HSE06 run on rhombohedral Mg2AlCr3S8 (R-3m) finished: calculated electronic band gap = 2.83 eV
r²SCAN run on BaSrI3Cl (R3m) (remark: doubtful: the cell and its end members may not have kept one structure) finished: formation energy referenced to the R-3m phases of BaSrCl4 and BaSrI4 = 54.00 meV per atom
r2SCAN+rVV10 with HSE06 band edges run on SnSe (010) (Cmcm)/hexagonal CdSe (10-10) heterojunction finished: ΔEv (film relative to the substrate) = 1.26 eV, ΔEc (film relative to the substrate) = 0.292 eV
HSE06 run on Ge, Ga_{Ge}–As_{Ge} finished: pair binding energy (positive means attraction) for Fermi level at the valence band maximum = 0.53 eV, pair binding energy (positive means attraction) for Fermi level in the middle of the gap = 0.53 eV, pair binding energy (positive means attraction) for Fermi level at the conduction band minimum = 0.53 eV, pair binding energy (positive means attraction) for neutral defects = 1.28 eV
r2SCAN+rVV10 run on orthorhombic YSi (111)/rock-salt NdSb (100) interface finished: work of separation per unit area = 1.35 J/m2, minimum distance across the interface d_min = 2.97 Å, contact potential difference Φ(film) − Φ(substrate) = -0.317 eV
r2SCAN-L run on TiMo4 (R-3m) finished: calculated electronic band gap = 0.00 eV
r2SCAN0 run on orthorhombic ZnGeN2 (Pna2_1) finished: calculated electronic band gap = 4.40 eV; vs measured: band gap = 3.3 eV (orthorhombic)
r2SCAN+rVV10 run on orthorhombic In6GaBi2 (Amm2) finished: In 5s orbital occupancy per atom = 1.3, centre of gravity of the occupied In 5s states with respect to the Fermi energy = -4.59 eV, In 5p orbital occupancy per atom = 1.6, Ga 4s orbital occupancy per atom = 1.2, centre of gravity of the occupied Ga 4s states with respect to the Fermi energy = -5.84 eV, Ga 4p orbital occupancy per atom = 2.1
r²SCAN run on Ni3Sn-type MoRh3 finished: superconducting energy gap = 0.16 meV, relative spread of the superconducting gap = 36 %, London penetration depth λL = 48 nm, coherence length ξ = 340 nm, phonon-enhanced Sommerfeld coefficient = 12 mJ/(K² mol of formula units), DOS at EF summed over both spin channels = 0.85 per eV per atom
r²SCAN run on tetragonal RbLiMgS2 (I-4m2) finished: effective hole mass parallel to the ab plane = 1.9 m_0, mh* along c = 1.1 m_0
a dielectric-dependent hybrid+SOC run on interface of BaTiO3 with PbHfO3 grown on BaTiO3(001) finished: ΔEv (first layer relative to the second layer) = -0.462 eV, calculated band gap Eg of the first layer = 3.187 eV, calculated band gap Eg of the second layer = 3.055 eV
HSE06 run on rhombohedral TiVS3 (R-3) finished: calculated Eg (direct) = 1.15 eV
r²SCAN run on tetragonal Fe3Co4Ir (P4/mmm) finished: Fermi-level DOS including spin-orbit effects = 0.63 per eV per atom, spin-orbit-corrected cohesive energy E_coh = 4.98 eV/atom
r2SCAN+SOC run on trigonal La6IrTe2 (P31m), point defect P_{Te}, 1 out of 6 (remark: doubtful: it includes the strain energy of another functional's geometry) finished: ΔE_sub = 0.54 eV
PBEsol run on monoclinic Sr2TaNbF14 (Pm), (001) biaxial strain, ε = -0.75% finished: V/N = 13.0 Å^3/atom
HSE06+SOC run on lithiotantite (LiTa3O8), free holes finished: thermoelectric power (TEP) at 600 K with doping of 1e+18 per cubic centimetre = 749 μV K⁻¹, thermoelectric power (TEP) at 600 K with doping of 1e+19 per cubic centimetre = 551 μV K⁻¹, thermoelectric power (TEP) at 600 K with doping of 1e+20 per cubic centimetre = 354 μV K⁻¹, thermoelectric power (TEP) at 600 K with doping of 1e+21 per cubic centimetre = 167 μV K⁻¹
HSE06 run on tetragonal TiNi5Cu2 (I4/mmm), point defect V_{Cu}^×, pure-element reservoirs, 32-atom supercell (remark: doubtful: it includes the strain energy of another functional's geometry) finished: E_f = 1.45 eV
revTPSS run on tetragonal La3HfN2 (I4/mmm) finished: calculated electronic band gap = 0.00 eV
r2SCAN+U run on tetragonal GaCrRuO6 (P4_2nm) finished: distance to the convex hull = 26 meV per atom, crystallographic density Dx = 5.87 g/cc
r²SCAN run on tetragonal HfNi2Pd (P4/mmm) finished: calculated Eg^SOC = 0.00 eV
r2SCAN shifted to the HSE06 gap run on monoclinic Na3DyTm2S6 (C2/m) finished: long-wavelength index of refraction = 2.21, electronic dielectric constant = 4.87, index of refraction n for 589 nm light = 2.31, Δn (long-wavelength limit) = 0.111, Δn at 589 nm = 0.137, reciprocal dispersive power = 16
r²SCAN run on tetragonal Fe4Co5(110) surface (I4/mmm), 11.9 Å thin film finished: magnetization M = 2.29 μB/atom
r2SCAN+rVV10 run on monoclinic C20H12CuN2O4 (C2/c) finished: energy separation between the spin-up and spin-down valence band maxima = 0.55 eV, E_CBM(opposite spin) − E_CBM = 0.28 eV
r²SCAN run on orthorhombic Sr4Ga3Sn (Pmm2) finished: principal component of the electric field gradient at the tin site = -7.77 ×10²¹ V/m², η of the EFG at Sn = 0.69